Computed values

Ta3W5 in No. 155 by WC (remark: doubtful: it includes the strain energy of another functional's geometry) → ΔH_mix from the Pm-3n end members W and Ta -39.67 meV atom⁻¹